Calculated properties

At the DFT-PBEsol level, La2Mn3Ir3Ge4 in P2/m shows a conventional cell volume of 201.7 Å³ and a number of formula units Z of 1. According to r2SCAN+rVV10, trigonal MoO3 in P31m has a conventional cell volume (12 atoms) of 182.5 Å³. According to DFT (r2SCAN), tetragonal Ga2PBi in P-4m2 has a unit-cell volume (Z = 1) of 102.4 Å³. At the PBE+U level, orthorhombic RbMnPtF5 in Imma shows a volume of the conventional unit cell (32 atoms) of 550.4 Å³ and a volume per atom of 17.20 Å³. According to DFT (r2SCAN), Ba2Ge in Pnma has a unit cell volume (12 atoms) of 468.5 Å³. According to rMS-RPBEl, rhombohedral PdCu in R-3m has a volume of the conventional unit cell (hexagonal axes, 6 atoms) of 79.92 Å³. According to DFT (r2SCAN), LaSnF7 in Pmmn has a unit cell volume (18 atoms) of 259.4 Å³ and a volume per atom of 14.41 Å³. According to DFT (r2SCAN), orthorhombic BeSnN2 in Pna21 has a unit cell volume (16 atoms) of 175.0 Å³. According to DFT (r2SCAN), Ba2YTiO6 in Fm-3m has a cell volume of 590.8 Å³, a number of formula units Z of 4 and a volume per atom of 14.77 Å³. According to DFT-PBEsol, HfRu2Cu in P4/mmm has a cell volume V (4 atoms) of 57.27 Å³ and a volume per atom of 14.32 Å³. According to DFT-PBEsol, rhombohedral CdZrO3 in R-3 has a cell volume (hexagonal axes, Z = 6) of 394.7 Å³ and a volume per atom of 13.16 Å³. According to HSEsol, monoclinic Cd3Al3Sb3SO2 in Cm has a unit cell volume (Z = 2) of 558.2 Å³.